Computed values

Task: estimate the r²SCAN result for the (001) surface of SrMgAu2Ga (I-4m2) (ending in half a plane of Sr over Au).
Answer: vacuum work function 2.08 eV